Q: What does HSEsol give for ordered AgGaTe1.5S0.5 (C2)?
A: The unit cell volume is 435.8 Å³ and the number of atoms in the cell is 16.